At the r2SCAN level, Ti4AuN3 (space group #194) shows a formation energy of -1.59 eV atom⁻¹. At the r2SCAN+rVV10 with HSE06 band edges level, the AlAsO$_4$(0001)/WSe$_2$(0001) heterointerface shows an E$_v$(AlAsO$_4$) - E$_v$(WSe$_2$) of -3.75 eV and an E$_c$(AlAsO$_4$) - E$_c$(WSe$_2$) of 1.07 eV. According to HSE06, a S$_\text{O}$ center (site 1 of 2) in rhombohedral LuLa$_3$O$_6$ (space group R-3, #148) (1-in-24 replacement) has a calculated widest DOS gap near the Fermi level E$_F$ of 4.854 eV and a calculated gap between the highest occupied and lowest unoccupied levels of 4.854 eV. At the r2SCAN level, hexagonal IrRuInBa$_3$O$_9$ (space group P6$_3$mc, #186) shows a compression modulus of 128 GPa.